{"compound": "Rb₂YbZnF₆", "space_group": "Fm3̄m", "method": "r2SCAN meta-GGA", "unit-cell volume [Å³]": 643.2, "number of atoms in the cell": 40}
{"compound": "Ca₃TeO₆", "space_group": "R3̄", "method": "r²SCAN+rVV10", "unit-cell volume (hexagonal axes) [Å³]": 835.8, "number of formula units Z": 6, "volume per atom [Å³]": 13.93}
{"compound": "Sn3GeC4", "space_group": "Amm2", "method": "SevenNet-l3i5 (machine-learned potential)", "unit-cell volume (16 atoms) [Å³]": 250.2, "volume per atom [Å³]": 15.64}
{"compound": "Co3CuAl3", "space_group": "Cm", "method": "GGA-PBEsol", "remark": "doubtful", "unit-cell volume [Å³]": 172.0, "number of formula units Z": 2}
{"compound": "BaPbMgO2Br2", "space_group": "Cm", "method": "r2SCAN meta-GGA", "unit-cell volume (Z = 2) [Å³]": 327.6, "volume per atom [Å³]": 23.40}
{"compound": "La₃ZrN₄", "space_group": "C2/m", "method": "r2SCAN meta-GGA", "unit-cell volume [Å³]": 544.6, "number of formula units Z": 4}
{"compound": "PbCN2", "space_group": "P63/mmc", "method": "GGA-PBEsol", "unit-cell volume (8 atoms) [Å³]": 136.7}
{"compound": "ThTi₂O₆", "space_group": "C2/m", "method": "GGA-PBEsol", "unit-cell volume (18 atoms) [Å³]": 228.5}